## Sr₂Au₃In₄Ga (P4̄m2, no. 115)
r2SCAN results
interband ε2 (3 eV): 9.9
interband ε2 (5 eV): 4.9

## ordered Mg₁.₅Zn₃.₅Ga (R3̄m, no. 166)
r2SCAN results
interband ε2 (3 eV): 11
interband ε2 (5 eV): 1.9

## Hf2PtGa2 (P4/mbm)
r2SCAN results
interband ε2 (3 eV): 16
interband ε2 (5 eV): 10

## Y₂Pd₅Sn₂ (P4/mmm, no. 123)
r2SCAN results
interband ε2 (0.5 eV): 33
interband ε2 (0.75 eV): 33
interband ε2 (1 eV): 30
interband ε2 (1.25 eV): 38
interband ε2 (1.5 eV): 35
interband ε2 (2 eV): 16

## Sc₂MgRh₄In (R3̄m, no. 166)
r2SCAN results
interband ε2 (0.5 eV): 64
interband ε2 (0.75 eV): 39
interband ε2 (1 eV): 43
interband ε2 (1.25 eV): 38
interband ε2 (1.5 eV): 23
interband ε2 (2 eV): 11

## Mg₈Rh₂Pd (C2/m, no. 12)
r2SCAN results
interband ε2 (0.5 eV): 59
interband ε2 (0.75 eV): 57
interband ε2 (1 eV): 33
interband ε2 (1.25 eV): 22
interband ε2 (1.5 eV): 16
interband ε2 (2 eV): 13

## La₃RuC₃ (Cmcm, no. 63)
r2SCAN results
interband ε2 (3 eV): 12
interband ε2 (5 eV): 7.8

## Y₆Rh₂Ge (Immm, no. 71)
r2SCAN results
interband ε2 (0.5 eV): 62
interband ε2 (0.75 eV): 42
interband ε2 (1 eV): 36
interband ε2 (1.25 eV): 26
interband ε2 (1.5 eV): 23
interband ε2 (2 eV): 19

## ordered SnAs₀.₇₅P₀.₂₅ (P4/mmm, no. 123)
r2SCAN results
interband ε2 (3 eV): 16
interband ε2 (5 eV): 2.4

## Sr₂Zn₃Si (Fmmm, no. 69)
r2SCAN results
interband ε2 (3 eV): 5.4
interband ε2 (5 eV): 4.9

## FePd₃ (Imm2, no. 44)
r2SCAN results
interband ε2 (0.5 eV): 69
interband ε2 (0.75 eV): 43
interband ε2 (1 eV): 38
interband ε2 (1.25 eV): 33
interband ε2 (1.5 eV): 32
interband ε2 (2 eV): 24

## Y₂AgAu (Fm3̄m, no. 225)
r2SCAN results
interband ε2 (3 eV): 6.1
interband ε2 (5 eV): 5.7